First-principles data

compound; method; remark; result
AlGaSb (Al content 93.75%)/InAlSb (In content 62.5%) heterojunction (substrate: In0.25Al0.75Sb(001)); HSE06+SOC; -; "E_c(In0.625Al0.375Sb) - E_c(Al0.9375Ga0.0625Sb) -0.224 eV; E_v(Al0.9375Ga0.0625Sb) - E_v(In0.625Al0.375Sb) -0.291 eV; calculated E_g(Al0.9375Ga0.0625Sb) 1.320 eV; calculated E_g(In0.625Al0.375Sb) 0.805 eV"
In0.375Ga0.625As0.625P0.375/In0.4375Al0.3125Ga0.25P on GaAs(001); HSE06+SOC; -; "E_c(In0.4375Al0.3125Ga0.25P) - E_c(In0.375Ga0.625As0.625P0.375) 0.310 eV; E_v(In0.375Ga0.625As0.625P0.375) - E_v(In0.4375Al0.3125Ga0.25P) 0.584 eV; calculated E_g(In0.375Ga0.625As0.625P0.375) 1.25 eV; calculated E_g(In0.4375Al0.3125Ga0.25P) 2.15 eV"
GaN/InGaN (In content 18.75%) heterojunction (substrate: ZnO(10−10)); HSE06+SOC; -; "E_c(In0.1875Ga0.8125N) - E_c(GaN) -0.437 eV; calculated E_g(GaN) 3.047 eV; calculated E_g(In0.1875Ga0.8125N) 2.436 eV"
InGaSb (In content 50%)/InAlSb (In content 6.25%) heterojunction (substrate: GaSb(001)); HSE06+SOC; -; "E_c(In0.0625Al0.9375Sb) - E_c(In0.5Ga0.5Sb) 0.542 eV; E_v(In0.5Ga0.5Sb) - E_v(In0.0625Al0.9375Sb) 0.533 eV; calculated E_g(In0.5Ga0.5Sb) 0.328 eV; calculated E_g(In0.0625Al0.9375Sb) 1.402 eV"
SiGe (Ge content 90.625%)/Hg0.3125Zn0.6875S0.0625Se0.9375 heterojunction (substrate: Ge(110)); HSE06+SOC; this method failed a lab check: barrier for electrons; E_c(Hg0.3125Zn0.6875S0.0625Se0.9375) - E_c(Si0.09375Ge0.90625) -0.431 eV
InAlAs (In content 81.25%)/InAsP (P content 81.25%) heterojunction (substrate: InP(001)); HSE06+SOC; -; "E_c(InAs0.1875P0.8125) - E_c(In0.8125Al0.1875As) 0.112 eV; E_v(In0.8125Al0.1875As) - E_v(InAs0.1875P0.8125) 0.304 eV; calculated E_g(In0.8125Al0.1875As) 0.751 eV; calculated E_g(InAs0.1875P0.8125) 1.166 eV"
Ba0.5Pb0.5TiO3/LaAl0.25Sc0.75O3 on LaAl0.25Sc0.75O3(001); a dielectric-dependent hybrid+SOC; this method failed a lab check: barrier for electrons; E_c(LaAl0.25Sc0.75O3) - E_c(Ba0.5Pb0.5TiO3) 2.867 eV
AlGaN (Al content 68.75%)/AlN heterojunction (substrate: AlN(10−10)); HSE06+SOC; -; "E_c(AlN) - E_c(Al0.6875Ga0.3125N) 0.481 eV; calculated E_g(Al0.6875Ga0.3125N) 4.865 eV; calculated E_g(AlN) 5.635 eV"
GaSb/In0.875Ga0.125As0.8125Sb0.1875 on GaSb(001); HSE06+SOC; -; "E_c(In0.875Ga0.125As0.8125Sb0.1875) - E_c(GaSb) -0.837 eV; E_v(GaSb) - E_v(In0.875Ga0.125As0.8125Sb0.1875) 0.395 eV; calculated E_g(GaSb) 0.589 eV; calculated E_g(In0.875Ga0.125As0.8125Sb0.1875) 0.147 eV"
AgNbO3/AgTaO3 on SrTiO3(001); a dielectric-dependent hybrid+SOC; this method failed a lab check: barrier for electrons; E_c(AgTaO3) - E_c(AgNbO3) 0.792 eV
ZnMgTe (Zn content 25%)/MgTe heterojunction (substrate: MgTe(001)); HSE06+SOC; -; "E_c(MgTe) - E_c(Zn0.25Mg0.75Te) 0.219 eV; E_v(Zn0.25Mg0.75Te) - E_v(MgTe) 0.243 eV; calculated E_g(Zn0.25Mg0.75Te) 2.54 eV; calculated E_g(MgTe) 3.00 eV"
GaAsP (P content 68.75%)/InGaP (In content 6.25%) heterojunction (substrate: GaP(001)); HSE06+SOC; -; "E_c(In0.0625Ga0.9375P) - E_c(GaAs0.3125P0.6875) -0.007 eV; E_v(GaAs0.3125P0.6875) - E_v(In0.0625Ga0.9375P) 0.230 eV; calculated E_g(GaAs0.3125P0.6875) 1.939 eV; calculated E_g(In0.0625Ga0.9375P) 2.161 eV"